First-principles data

HSE06 predicts that a zinc divacancy (VZn–VZn) in cubic zinc telluride (remark: the host may rearrange around v_Zn–v_Zn(0); v_Zn–v_Zn can rearrange into a lower defect) has an E_bind (> 0 is attractive) for V_{Zn}^0 + V_{Zn}^0 ⇌ (V_{Zn}–V_{Zn})^0 of 1.07 eV.
HSE06 gives the Ga-vacancy pair (GaSb–VSb) in gallium antimonide-I (remark: Ga_Sb–v_Sb(0) may not be converged; Ga_Sb–v_Sb can rearrange into a lower defect; Ga_Sb(-1) may not be converged; v_Sb can rearrange into a lower defect) an E_bind (> 0 is attractive) for Ga_{Sb}^-1 + V_{Sb}^+1 ⇌ (Ga_{Sb}–V_{Sb})^0 of 0.51 eV.
r2SCAN predicts that N on O's site next to Na on Mg's site in MgO (space group Fm-3m) has an E_bind (> 0 is attractive) for N_{O}^+1 + Na_{Mg}^-1 ⇌ (N_{O}–Na_{Mg})^0 of 0.66 eV, an E_bind (> 0 is attractive) for N_{O}^0 + Na_{Mg}^-1 ⇌ (N_{O}–Na_{Mg})^-1 of 0.13 eV and an E_bind (> 0 is attractive) for N_{O}^-1 + Na_{Mg}^-1 ⇌ (N_{O}–Na_{Mg})^-2 of -0.92 eV.
HSE06 gives the Ge-W pair (GeIn–WIn) in c-indium oxide an E_bind (> 0 is attractive) for Ge_{In}^+1 + W_{In}^+3 ⇌ (Ge_{In}–W_{In})^+4 of -0.72 eV and an E_bind (> 0 is attractive) for Ge_{In}^+1 + W_{In}^+3 + 2 e⁻ ⇌ (Ge_{In}–W_{In})^+2 of -0.47 eV.
r2SCAN predicts that the O-H pair (O_{As}–H_{i}) in ZB gallium arsenide has an E_bind (> 0 is attractive) for O_{As}^+1 + H_{i}^+1 ⇌ (O_{As}–H_{i})^+2 of 0.74 eV and an E_bind (> 0 is attractive) for O_{As}^+1 + H_{i}^-1 ⇌ (O_{As}–H_{i})^0 of 1.94 eV.
HSE06 gives Al on Si's site next to B on Si's site in beta-Si3N4 (space group P63/m) (remark: the host may rearrange around Al_Si–B_Si(+1)) an E_bind (> 0 is attractive) for Fermi level at the valence band maximum of 1.03 eV.
r2SCAN predicts that a boron–nitrogen divacancy (VB–VN) in hexagonal boron nitride (remark: the host may rearrange around v_B–v_N(+1); v_B can rearrange into a lower defect) has an E_bind (> 0 is attractive) for V_{B}^0 + V_{N}^+1 ⇌ (V_{B}–V_{N})^+1 of 3.38 eV.
HSE06 predicts that the Cd-Zn pair (CdIn–ZnIn) in cubic indium phosphide (space group F-43m) has an E_bind (> 0 is attractive) for Fermi level in the middle of the gap of -0.29 eV and an E_bind (> 0 is attractive) for Fermi level at the conduction band minimum of -0.29 eV.
PBE0 predicts that the La-N pair (LaZr–NO) in m-zirconia (remark: the host may rearrange around La_Zr–N_O(+5); La_Zr–N_O(+5) may not be converged) has an E_bind (> 0 is attractive) for La_{Zr}^0 + N_{O}^+5 ⇌ (La_{Zr}–N_{O})^+5 of 1.44 eV.
HSE06 gives Mg on Ga's site next to a vacancy of Ga in wurtzite GaN (space group P63mc) (remark: Mg_Ga–v_Ga(-4) may not be converged; Mg_Ga–v_Ga can rearrange into a lower defect) an E_bind (> 0 is attractive) for Fermi level at the conduction band minimum of -1.44 eV.
PBE0 predicts that Be on Ga's site next to Be on Ga's site in beta-Ga2O3 (space group C2/m) has an E_bind (> 0 is attractive) for Be_{Ga}^0 + Be_{Ga}^0 ⇌ (Be_{Ga}–Be_{Ga})^0 of 0.05 eV, an E_bind (> 0 is attractive) for Be_{Ga}^-1 + Be_{Ga}^0 ⇌ (Be_{Ga}–Be_{Ga})^-1 of 0.09 eV and an E_bind (> 0 is attractive) for Be_{Ga}^-1 + Be_{Ga}^-1 ⇌ (Be_{Ga}–Be_{Ga})^-2 of -0.31 eV.
PBE0 gives the Mg-Na pair (Mg_{Si}–Na_{i}) in α-quartz silica (space group P3221) (remark: the host may rearrange around Mg_Si–Na_i(+1); the host may rearrange around Mg_Si(0)) an E_bind (> 0 is attractive) for Mg_{Si}^0 + Na_{i}^+1 ⇌ (Mg_{Si}–Na_{i})^+1 of 1.24 eV.